PBEsol gives LuLi5 (space group C2/m) a cell volume of 253.3 Å³ and a number of atoms in the cell of 12.
PBEsol gives Fr6H2Br3Cl (space group #8) a cell volume (24 atoms) of 1027 Å³.
AM05 predicts that Zr3In (space group #194) has a cell volume (8 atoms) of 173.2 Å³.
PBEsol predicts that tetragonal rutile tin(IV) oxide has a cell volume (6 atoms) of 73.08 Å³ and a volume per atom of 12.18 Å³.
r2SCAN+rVV10 gives TaOI2 (space group #12) a cell volume (Z = 4) of 429.6 Å³.
LDA predicts that zirconium(IV) silicate (space group #216) has a cell volume of 547.7 Å³ and a number of formula units Z of 4.
MACE-MPA-0 (machine-learned potential) gives AgCu7O4 (space group #166) (remark: doubtful: it relaxed to a cell whose proportions differ from the given one's by over 8%) a cell volume (hexagonal axes, 36 atoms) of 496.6 Å³ and a volume per atom of 13.80 Å³.
PBEsol gives CeNi (space group #63) a cell volume of 153.1 Å³, a number of atoms in the cell of 8 and a volume per atom of 19.14 Å³.
r²SCAN predicts that Sc5Bi (space group #65) has a cell volume (12 atoms) of 291.0 Å³ and a volume per atom of 24.25 Å³.
r²SCAN predicts that MgThN2 (space group #141) has a cell volume of 249.8 Å³ and a number of formula units Z of 4.
r2SCAN+U predicts that CaNiScO4 (space group P212121) has a cell volume (28 atoms) of 315.8 Å³ and a volume per atom of 11.28 Å³.
r²SCAN gives MoRu2Al (space group Fm-3m) a cell volume (16 atoms) of 225.9 Å³.